Calculated properties

Crystal  Symmetry  Functional  Small-sphere absorption in water over the 400–700 nm range [μm²/μm³]  Small-sphere absorption in water over the 700–1350 nm range [μm²/μm³]
La4InAl3  R-3m  r2SCAN  14  3.2
LaMg6Si2  P4/mmm  r2SCAN  13  3.8
In4MgPd15  #123  r2SCAN  17  5.2
GaGeNSc4  #63  r2SCAN  16  4.5
La3Si2Zn3  #63  r2SCAN  17  5.7
SrPd2Bi3  C2/m  r²SCAN+rVV10  20  4.6
Sc2MgNb  P4/mmm  r2SCAN  18  4.9
Ba2CCo2Ge2  #2  r2SCAN  19  7.4
IrSiY2  #38  r2SCAN  19  4.7
Rh7Si6Y4  #229  r2SCAN  13  4.9
NiPd2Sb6  #162  r2SCAN  12  3.4
AuNbS2  #194  r2SCAN  9.1  2.3